Y3Pd7Ge4 (C2/m, #12); r2SCAN; K0 129 GPa